First-principles data

At the PBEsol+DMFT level, CrV2ScN (P4/mmm, no. 123) shows an electronic heat capacity coefficient of 12.620 mJ/(mol K²). At the PBEsol+DMFT level, Co2HfSi2 (I4/mmm, no. 139) shows an electronic heat capacity coefficient of 7.365 mJ/(mol K²). At the PBEsol+DMFT level, Co5WSi4 (P4/mmm) shows an electronic heat capacity coefficient of 38.83 mJ/(mol K²). At the PBEsol+DMFT level, rhombohedral nickel carbide (Ni3C) shows an electronic heat capacity coefficient of 8.120 mJ/(mol K²). At the PBEsol+DMFT level, a film, in (001) orientation, of CoPt (about 7 Å thick, with Rh for the outermost Pt) shows an electronic heat capacity coefficient of 48.54 mJ/(mol K²). At the PBEsol+DMFT level, infinite-layer nickelate GdNiO2 shows an electronic heat capacity coefficient of 23.528 mJ/(mol K²). According to PBEsol+DMFT, MoWIr2Co4 (Amm2, no. 38) has an electronic heat capacity coefficient of 27.544 mJ/(mol K²). At the PBEsol+DMFT level, TaMoPt2 (Pmmm, no. 47) shows an electronic heat capacity coefficient of 8.712 mJ/(mol K²). According to PBEsol+DMFT, TaVB4 (P6/mmm, no. 191) has an electronic heat capacity coefficient of 6.948 mJ/(mol K²). According to PBEsol+DMFT, NiAuSn4 (P4/mmm, no. 123) has an electronic heat capacity coefficient of 6.126 mJ/(mol K²). According to PBEsol+DMFT, PdPtGe (P4/nmm, no. 129) has an electronic heat capacity coefficient of 1.089 mJ/(mol K²). According to PBEsol+DMFT, Cu2Ni4Sn3Sb3 (R32, no. 155) has an electronic heat capacity coefficient of 11.26 mJ/(mol K²). According to PBEsol+DMFT, CuGeF6 (P3, no. 143) has an electronic heat capacity coefficient of 17.800 mJ/(mol K²). According to PBEsol+DMFT, titanium monotelluride (TiTe) (I41md, no. 109) (on the lattice of HfTe) has an electronic heat capacity coefficient of 1.146 mJ/(mol K²). At the PBEsol+DMFT level, Co6NiGe4 (P3m1, no. 156) shows an electronic heat capacity coefficient of 43.55 mJ/(mol K²). According to PBEsol+DMFT, TaRh2Ga (P4/mmm, no. 123) has an electronic heat capacity coefficient of 4.452 mJ/(mol K²).